Formula	Space group	Functional	Result
RhPdZnSn	I-4m2	DFT-r2SCAN	ε2^inter(0.5 eV) 37; ε2^inter(0.75 eV) 18; ε2^inter(1 eV) 12; ε2^inter(1.25 eV) 9.2; ε2^inter(1.5 eV) 8.4; ε2^inter(2 eV) 9.1
Sc8P3OS3	No. 166	DFT-r2SCAN	ε2^inter(3 eV) 6.1; ε2^inter(5 eV) 6.7
Sr2Pd3GaGe4	No. 115	DFT-r2SCAN	ε2^inter(3 eV) 6.6; ε2^inter(5 eV) 7.9
YNiRhGa2	No. 119	DFT-r2SCAN	ε2^inter(0.5 eV) 50; ε2^inter(0.75 eV) 45; ε2^inter(1 eV) 34; ε2^inter(1.25 eV) 24; ε2^inter(1.5 eV) 20; ε2^inter(2 eV) 15